Calculated properties

r²SCAN run on CuPtBaSb2 (space group P4/nmm, No. 129) finished: G-modulus = 32.7 GPa, Young's modulus E = 85.8 GPa, Poisson's ratio ν = 0.31, mass density = 8.81 g cm⁻³, bulk modulus = 76.5 GPa, A_U = 0.02
r²SCAN run on Nb2Ti3Sr4O15 (space group R-3m, No. 166) finished: G-modulus = 116 GPa, Young's modulus E = 291 GPa, Poisson's ratio ν = 0.25, mass density = 5.04 g cm⁻³, bulk modulus = 194 GPa, A_U = 0.08
r²SCAN run on PtRhSr (space group Imma, No. 74) finished: G-modulus = 59.2 GPa, Young's modulus E = 154 GPa, Poisson's ratio ν = 0.30, mass density = 11 g cm⁻³, bulk modulus = 128 GPa, A_U = 0.17
r2SCAN+rVV10 run on KTe2F9 (space group P-1, No. 2) finished: G-modulus = 11.6 GPa, Young's modulus E = 30.2 GPa, Poisson's ratio ν = 0.30, mass density = 4.21 g cm⁻³, bulk modulus = 23.9 GPa, A_U = 0.78
r²SCAN run on Ga4CoSc5 (space group P4/mmm, No. 123) finished: G-modulus = 36.8 GPa, Young's modulus E = 96.9 GPa, Poisson's ratio ν = 0.31, mass density = 5.17 g cm⁻³, bulk modulus = 86.9 GPa, A_U = 8.2
r2SCAN+rVV10 run on Rb2HgAsBr6 (space group Fm-3m) finished: G-modulus = 9 GPa, Young's modulus E = 23 GPa
r²SCAN run on CuGeF6 (space group P-1, No. 2) finished: G-modulus = 29.1 GPa, Young's modulus E = 69.2 GPa, Poisson's ratio ν = 0.19, mass density = 4.44 g cm⁻³, bulk modulus = 32.3 GPa, A_U = 2.5
r2SCAN+rVV10 run on SnH6C2OSF2 (space group P-1, No. 2) finished: G-modulus = 7.7 GPa, Young's modulus E = 19.1 GPa, Poisson's ratio ν = 0.25, mass density = 2.64 g cm⁻³, bulk modulus = 12.6 GPa, A_U = 0.56